Computed values

- ZnInGa6 (Pmm2, orthorhombic): r2SCAN bare intraband plasma frequency ħω_p 8.33 eV, unscreened plasma energy (minimum over polarisation directions) 5.18 eV, position of the lowest plasmon resonance 12.75 eV, LSPR quality factor −ε′/ε″ (λ = 633 nm) 1.4, solar absorptance at zero transmittance 28 %
- Ag2GeO3 (P212121), Sb on Ge's site: r2SCAN with HSE06 band edges number of unpaired electrons in the +1 charge state 0.00, number of unpaired electrons in the 0 charge state 1